Al1 Sb5 Sn4 (R3m, No. 160) by r2SCAN+rVV10 → distance to the next valence band 0.10 eV
BaSr8Au4 (C2/m) by DFT (r2SCAN) → resistivity times mean free path along worst axis 45.8 ×10⁻¹⁶ Ω m², spin polarisation of current -4 %
Fe1 Mg7 O16 Si4 (P1̄, No. 2) by r2SCAN+U → bulk modulus 133 GPa
Ru (0001) in contact with B-terminated W₂B (001) by r2SCAN+rVV10 (remark: this method failed its lab check) → work of separation 5.01 J/m², work of adhesion (at most twice the metal's surface energy) 5.01 J/m², contact angle 57 degrees